DFT results

intermetallic NbNi2Cu3Al2 (P3m1) by SevenNet-0 (machine-learned potential) => formation energy -0.23 eV per atom
VS (Pnma), no spin by DFT (r2SCAN) => formation energy -1.04 eV per atom; vs experiment: VS (phase not stated): formation enthalpy = -188 kJ/mol (298 K)
PbCd2O4 (lead cadmium oxide) (Pbam) by DFT (r2SCAN) => formation energy -1.18 eV per atom
Mo2SSe3 (C2/m) by r²SCAN+rVV10 => formation energy -0.56 eV per atom
BaCu6As4 (barium copper arsenide) (I4/mmm) by DFT (r2SCAN) => formation energy -0.27 eV per atom
MgRbN3O6 (R3) by SevenNet-0 (machine-learned potential) => formation energy -0.93 eV per atom
Ba3Ta2O8 (R-3m) by hybrid DFT (HSE06) => formation energy -3.06 eV per atom
TlAg2InTe4 (thallium silver indium telluride) (I-4) by r²SCAN+rVV10 => formation energy -0.22 eV per atom